Simulation summary

compound & space group & system & functional & remark & maximum site-projected spin moment [μB] \\
\hline
Mn$_{2}$HfTeO$_{8}$ & Cmmm, No. 65 & FM spin arrangement & DFT (PBEsol) & - & 2.833 \\
KNaRu2O6 & C2/c & - & HSE06 hybrid DFT & not the ground state & 0.495 \\
NiZrF$_{6}$ & Fm$\bar{3}$m, No. 225 & - & r2SCAN meta-GGA & - & 1.784 \\
SrVF$_{6}$ & R$\bar{3}$m, No. 166 & - & DFT (PBEsol) & - & 0.947 \\